First-principles data

- trigonal TlW₂MoO₈ [#164]: r2SCAN+U n(Mo 4d) per atom summed over filled states 3.9, centroid of the occupied Mo 4d PDOS (E_VBM = 0) -2.81 eV, n(O 2p) per atom summed over filled states 4.8, centroid of the occupied O 2p PDOS (E_VBM = 0) -3.75 eV
- InAgCu6Ni4Sn4 [C2/m]: r2SCAN meta-GGA (remark: doubtful: the cell and its end members may not have kept one structure) formation energy referenced to the R3̄m phases of AgCu₃Ni₂Sn₂ and InCu₃Ni₂Sn₂ 14.66 meV atom⁻¹